First-principles data

PBEsol predicts that ThMn2Ge2 [I4/mmm] has a maximum spin polarization of the phonon-limited current over all directions of 0.00 %, an absolute value of the average spin polarisation of the phonon-limited current of 0.00 % and an e-ph-limited resistivity at room temperature, minimised over current direction of 63.25 micro-ohm cm.